First-principles data

When α-quartz GeO2 in P3121 is calculated with rev-vdW-DF2, the unit cell volume is 122.6 Å³, the number of formula units Z is 3 and the volume per atom is 13.62 Å³.

When triclinic iron palladium selenide (FePd15Se32) in P-1 is calculated with DFT (r2SCAN), the unit cell volume (Z = 1) is 1002 Å³.

We ran DFT (PBEsol) on Ti2Pd2GaSb in Ama2 (remark: doubtful: it relaxed to a cell whose proportions differ from the given one's by over 8%) and found that its unit cell volume is 873.0 Å³ and its number of formula units Z is 8.

We ran DFT-LDA on perovskite-type BInSc3 and found that its unit cell volume is 96.20 Å³ and its number of atoms in the cell is 5.